Simulation summary

compound & symmetry & functional & result \\
\hline
CaMnIrP$_2$ & I$\bar{4}$m2 & DFT-r2SCAN & field gradient Vzz (Ca) -1.55 ×10²¹ V/m²; field gradient's asymmetry (Ca) 0.08; quadrupole coupling size (Ca) 1.53 MHz; highest NQR line (Ca) 0.327 MHz; field gradient Vzz (Mn) 1.53 ×10²¹ V/m² \\
SnGe3Cl8 & P1 & r²SCAN+rVV10 & field gradient Vzz (Sn) -17.2 ×10²¹ V/m²; field gradient's asymmetry (Sn) 0.29 \\